Calculated properties

Calculations on TiCuGa [Cmcm] with r2SCAN yield a bulk resistivity times mean free path along the axis where the product is largest of 44.4 ×10⁻¹⁶ Ω m².

Calculations on CaPt₂AuO₆ [Cmmm] with r2SCAN yield a bulk resistivity times mean free path along the axis where the product is largest of 105 ×10⁻¹⁶ Ω m².

Calculations on Ti₂CrIr₂AgAl₂ [P4̄m2] with r2SCAN yield a bulk resistivity times mean free path along the axis where the product is largest of 22.3 ×10⁻¹⁶ Ω m² and a current spin polarisation P of 34 %.

With r2SCAN, we obtain for Ba₃Rh₇Zn₂ [R3̄m] a bulk resistivity times mean free path along the axis where the product is largest of 53.4 ×10⁻¹⁶ Ω m².

Calculations on TiMoC2 [R3m] with r2SCAN yield a bulk resistivity times mean free path along the axis where the product is largest of 245 ×10⁻¹⁶ Ω m².

With r2SCAN, we obtain for Zr₂Pt₄AlSi₃ [P4̄m2] a bulk resistivity times mean free path along the axis where the product is largest of 40.6 ×10⁻¹⁶ Ω m².

With r2SCAN, we obtain for Pd2AuAl3 [P4/mmm] a bulk resistivity times mean free path along the axis where the product is largest of 11.2 ×10⁻¹⁶ Ω m².

With r2SCAN, we obtain for RhRuSe₄ [P2₁/c] a bulk resistivity times mean free path along the axis where the product is largest of 30.3 ×10⁻¹⁶ Ω m².